DFT results

Crystal, Space group, Functional, Remark, Result
intermetallic PdCd₃, Fmmm, DFT (r2SCAN), -, cell volume (Z = 4) 296.7 Å³
intermetallic TaMoRh₈, Cmmm, hybrid DFT (HSE06), -, cell volume (20 atoms) 281.7 Å³
AcCuSeO₆, P312, SevenNet-l3i5+D3(BJ) (machine-learned potential), -, cell volume (Z = 1) 114.6 Å³
indium monoselenide, R3m, HSE06+D3, -, "cell volume (hexagonal axes, Z = 6) 337.3 Å³"
SrLaCuFeO5, Pmmm, r2SCAN+U, -, cell volume (9 atoms) 115.2 Å³
InPS4, I-4, DFT (LDA), -, cell volume 271.4 Å³; number of atoms in the cell 12
intermetallic Y₅Co₂Bi, I4/mcm, DFT (r2SCAN), -, cell volume (Z = 4) 810.2 Å³
ZnSe, Fm-3m, PBE+D3(BJ), -, cell volume (Z = 4) 148.2 Å³
C15 HfZn2, Fd-3m, DFT (r2SCAN), -, cell volume (Z = 8) 385.3 Å³
cadmium mercury sulfide (Cd₂HgS₃), P3m1, DFT (PBEsol), -, cell volume 150.2 Å³; number of formula units Z 1; volume per atom 25.04 Å³
Bi2S2Se, Immm, DFT (PBEsol), -, cell volume 293.9 Å³; number of formula units Z 2
SnSi₅C₆, P3m1, PET-MAD-S 1.6 (machine-learned potential), -, cell volume (12 atoms) 135.5 Å³; volume per atom 11.29 Å³
Ag2HgGeO4, Aem2, DFT (r2SCAN), -, cell volume 487.5 Å³; number of formula units Z 4
intermetallic IrCo₂Al₃, P4/mmm, HSE03, doubtful, cell volume 73.24 Å³; number of formula units Z 1; volume per atom 12.21 Å³
RuSn, P213, r2SCANh, -, cell volume 135.6 Å³; number of formula units Z 4
Hf₂Zr₂Co₄ZnCd, C2, HISS+SOC, -, cell volume 319.4 Å³; number of formula units Z 2; volume per atom 15.97 Å³
intermetallic NbAgGa₂, P4/mmm, DFT (PBEsol), -, cell volume 63.41 Å³; number of formula units Z 1
intermetallic PtNi₂, P2/m, PET-OMat-S (machine-learned potential), -, cell volume (Z = 2) 75.44 Å³
β-cesium chloride, -, DFT (PBEsol), -, cell volume (Z = 4) 326.9 Å³; volume per atom 40.87 Å³
Li₂BiSbTe₄, P2/m, r2SCAN+D3(BJ), -, cell volume (Z = 1) 227.5 Å³
Ti₈ON₇, Fm3̄m, DFT (r2SCAN), -, cell volume 610.6 Å³; number of formula units Z 4
strontium silver phosphide (SrAgP), P6₃/mmc, hybrid DFT (HSE06), -, cell volume 140.3 Å³; number of formula units Z 2
intermetallic Mn₂Os, Pnma, DFT (r2SCAN), -, cell volume 163.7 Å³; number of atoms in the cell 12; volume per atom 13.64 Å³
Sc3PdAg2, P4/mmm, PET-OMat-S (machine-learned potential), -, cell volume (6 atoms) 117.8 Å³
Mg2Si, Fm-3m, hybrid DFT (HSE06), -, cell volume 253.5 Å³; number of formula units Z 4
hafnium tantalum molybdenum silicide (HfTaMoSi₆), P2, SevenNet-0 (machine-learned potential), -, cell volume 132.4 Å³; number of formula units Z 1
rock-salt silver(I) chloride, Fm3̄m, vdW-DF-cx, -, cell volume (Z = 4) 164.6 Å³; volume per atom 20.58 Å³
Sn₂GeI₆, R3̄, r2SCAN+rVV10, -, cell volume (hexagonal axes) 1051 Å³; number of formula units Z 3
barium strontium indium carbide (Ba₂SrInC), P4/mmm, MS-PBEl, -, cell volume 177.3 Å³; number of formula units Z 1
orthorhombic PdSn, -, DFT (r2SCAN), -, cell volume 155.8 Å³; number of atoms in the cell 8; volume per atom 19.47 Å³
LaZnPTe, R-3m, r2SCAN+D3(BJ), -, cell volume (hexagonal axes) 661.4 Å³; number of formula units Z 6
AgCuAl2S4, I-42m, PET-OMAD-S (machine-learned potential), -, cell volume (16 atoms) 308.6 Å³